Simulation summary

Within r²SCAN+rVV10, Sn4SeS3 (Pm, No. 6) is found to have a net moment per formula unit of 0.00 μB.

Within DFT (r2SCAN), rock-salt BaO (Fm-3m) is found to have a magnetic moment of 0.00 μB per formula unit.

Within DFT (r2SCAN), NaZn4SnAs2 (P-6m2, No. 187) is found to have a magnetic moment of 0.00 μB/formula unit.

Within DFT (r2SCAN), Ba5Pt2Sn (I4/mcm, No. 140) is found to have a net moment of 0.26 μB/formula unit.

Within DFT (r2SCAN), Cs4P2O7 (Cm, No. 8) is found to have a net magnetic moment of 0.00 μB/formula unit.

Within DFT (r2SCAN), MgBeO2 (Pmn2_1, No. 31) is found to have a total spin moment of 0.00 μB per formula unit.

shandite Co3Sn2S2 was studied in DFT (r2SCAN), where its magnetic moment equals 1.00 μB per formula unit.

Within DFT (r2SCAN), CrMnIr2 (P4/mmm, No. 123) is found to have a magnetic moment of 0.43 μB/formula unit.

NbMn2Pd8 (C2/m) was studied in DFT (r2SCAN), where its net moment per formula unit equals 0.00 μB.

Within DFT (r2SCAN), KMnH3 (Pm-3m, No. 221) is found to have a magnetic moment of 0.00 μB per formula unit.

Nd2O3 (C2/m, No. 12) was studied in DFT (r2SCAN), where its magnetic moment equals 0.00 μB/formula unit.

CdCl2-type CoCl2 (R-3m, No. 166) was studied in optB88-vdW (remark: in its own antiferromagnetic order), where its total spin moment equals 0.00 μB per formula unit.

Within DFT (r2SCAN), CaMn2O3 (P2_1/m, No. 11) is found to have a magnetic moment per formula unit of 0.00 μB.

Within r²SCAN+rVV10, K2NpI6 (R-3) is found to have a magnetic moment of 0.00 μB/formula unit.

HfSi6 (Pmn2_1, No. 31) was studied in DFT (r2SCAN), where its magnetic moment equals 0.00 μB/formula unit.

In2Te3 (Cc, No. 9) was studied in r²SCAN+rVV10, where its net magnetic moment per formula unit equals 0.00 μB.

Within r²SCAN+rVV10, Y2FeIrGa4 (Amm2, No. 38) (remark: not the ground state) is found to have a net magnetic moment per formula unit of 2.73 μB.

Within DFT (r2SCAN), perovskite LiNiH3 (remark: the magnetic order is undecided) is found to have a net moment per formula unit of 0.00 μB.

Li2AuI3 (P-42_1m, No. 113) was studied in r²SCAN+rVV10, where its magnetic moment per formula unit equals 0.00 μB.

NaCuAs (P4/nmm, No. 129) was studied in DFT (r2SCAN), where its total spin moment equals 0.00 μB/formula unit.

Within DFT (r2SCAN), Cu6TaNbS8 (F-43m, No. 216) is found to have a magnetic moment of 0.00 μB per formula unit.

Fe3Ni3Pt8In2 (Fmm2, No. 42) was studied in DFT (r2SCAN) (remark: another spin order may be lower), where its total spin moment equals 14.35 μB/formula unit.

Within DFT (r2SCAN), In2GeO2 (P-42_1m, No. 113) is found to have a total magnetic moment per formula unit of 0.00 μB.

Al2(CO3)2(O2) (Pbam, No. 55) was studied in r²SCAN+rVV10, where its net magnetic moment equals 0.00 μB/formula unit.